Computed values

[r2SCAN] Au4CaGaMg2 (R-3m): ρ × λ (worst axis) = 14.3 ×10⁻¹⁶ Ω m²
[HSE06] O12PbSnSr2Ti4 (Pmm2): calculated energy band gap = 2.93 eV
[HSE06 with spin-orbit coupling] Bi2Te3 (P63/mmc): HSE06 band gap including spin–orbit coupling = 0.36 eV, E_inv (HSE06, negative for inverted bands) = -0.75 eV, topological energy gap from the HSE06 hybrid functional = 0.36 eV
[r2SCAN] Si11Y8 (Imm2), Be(i) defect (remark: with one Si atom pushed out of its site): change in cell volume induced by one extra beryllium atom = 5.4 Å³
[r²SCAN+rVV10] monolayer Bi2Se3/CoSi2 (111) interface: Wad (unrelaxed) = 0.370 J m⁻², monolayer–substrate separation = 2.91 angstrom, contact work function = 5.22 eV, change in E_vac after adding the 2D layer = -0.168 eV
[r²SCAN+rVV10] copper antimony ditelluride (Pnma): ΔEf = -0.08 eV/atom
[r2SCAN] Ir2La3Y2 (C2/m): intraband plasma frequency = 2.81 eV, vF,rms = 3.22 ×10⁵ m/s, product of resistivity and mean free path = 21.6 ×10⁻¹⁶ Ω m², lowest plasma frequency ωp = 2.35 eV, maximum Drude plasma frequency = 3.24 eV, figure of merit ρλ along the optimal transport axis = 16.2 ×10⁻¹⁶ Ω m²
[r2SCAN] TaNbFeOsSb2 (Pmm2), (112) surface, no spin (remark: may be polar): surface energy = 2.11 J m⁻²
[r²SCAN+rVV10] FeLiMgO3 (C2), Sn(Fe) defect, 1 in every 8 substituted (remark: doubtful: the cell's symmetry or starting geometry may have kept it from a lower structure): calculated energy gap between occupied and unoccupied states = 0.000 eV
[r²SCAN+D3] rutile tin(IV) oxide (P42/mnm) (remark: of the electrons alone, at long wavelengths): RI = 2.02, refractive index anisotropy (Δn) = 0.0861; vs expt.: refractive index = 2.1, size of the birefringence = 0.096 (cassiterite (tetragonal))
[r2SCAN] Cr2FeSe4 (C2/m): band gap pressure coefficient = -33.2 meV/GPa, calculated band gap volume deformation potential = 2.13 eV, calculated V(∂Eg^dir/∂V) = 0.53 eV, logarithmic derivative of the magnetic moment with respect to volume = 0.33, incompressibility K = 64.3 GPa
[r²SCAN+rVV10 with HSE06 band edges] rhombohedral B (01-12) covered by HfO2 (001) [Pbca]: valence-band offset (film minus the substrate) = -3.67 eV, conduction-band offset (film minus the substrate) = 0.28 eV
[r²SCAN+rVV10] Br5Cs2Tl3 (C2/m): mean atomic volume = 40.2 A^3/atom
[r²SCAN with HSE06 band edges] alpha-trisilicon tetranitride, Mn(Si) defect, Wyck. 6c, x/a = 0.08, y/b = 0.51, z/c = 0 (remark: further charges may be stable): PL band width W(300 K) for hole capture by the -2 state = 0.66 eV
[HSE06 + spin-orbit coupling] Na2PtS2 (Cmc21), holes: Seebeck coefficient (1e+18 cm⁻³ doping, 900 K) = 818 μV K⁻¹, Seebeck coefficient (1e+19 cm⁻³ doping, 900 K) = 620 μV K⁻¹, Seebeck coefficient (1e+20 cm⁻³ doping, 900 K) = 421 μV K⁻¹, Seebeck coefficient (1e+21 cm⁻³ doping, 900 K) = 224 μV K⁻¹
[r²SCAN+rVV10 shifted to the HSE06 gap] FeRbSSe (Immm): calculated absorption onset energy minus bandgap = 0.23 eV, threshold energy for direct absorption of 10 per micrometer = 2.74 eV, α_direct at λ = 589 nm = 0.00 per μm, ideal PCE at 0.5 μm absorber thickness (direct transitions only) = 11.1 %